Calculated properties

At the DFT (PBE) level, hexagonal VCrN₂ (P6₃/mmc, No. 194) (remark: doubtful) shows a unit cell volume of 66.84 Å³, a number of formula units Z of 2 and a volume per atom of 8.355 Å³.
According to DFT (PBEsol), Sn3SiS8 (P-4) has a unit cell volume (12 atoms) of 312.1 Å³.
At the PET-OMAD-S (machine-learned potential) level, triclinic InGa₂Al₃As₆ (P1, No. 1) shows a unit cell volume (12 atoms) of 284.2 Å³.
At the r2SCAN meta-GGA level, SnWO5 (I4mm) shows a unit cell volume of 260.8 Å³, a number of formula units Z of 2 and a volume per atom of 18.63 Å³.
At the r2SCAN meta-GGA level, tetragonal Cr₂ZrO₄ (I4₁/a, No. 88) shows a unit cell volume of 296.8 Å³, a number of atoms in the cell of 28 and a volume per atom of 10.60 Å³.
According to MS1, MgRh2O6 (P-31m) has a unit cell volume of 96.46 Å³ and a number of formula units Z of 1.
According to r2SCAN+U, monoclinic TiVO₄ (P2₁/c, No. 14) has a unit cell volume of 121.6 Å³ and a number of formula units Z of 2.
According to r2SCAN meta-GGA, orthorhombic LaCe₂PbSn₆ (Cmmm, No. 65) has a unit cell volume of 567.2 Å³ and a number of atoms in the cell of 20.
According to N12, Al3B2N4Sb (R3m) has a unit cell volume (hexagonal axes, 30 atoms) of 316.3 Å³ and a volume per atom of 10.54 Å³.
At the r2SCAN+rVV10 level, SrSnSiS4 (Ama2) shows a unit cell volume (Z = 4) of 674.0 Å³.
At the r2SCAN meta-GGA level, hexagonal MgZnGa (P6₃/mmc, No. 194) shows a unit cell volume of 104.0 Å³, a number of formula units Z of 2 and a volume per atom of 17.33 Å³.
According to TM, cubic Sc₆Al₂CO (Fm3̄m, No. 225) has a unit cell volume (40 atoms) of 695.2 Å³ and a volume per atom of 17.38 Å³.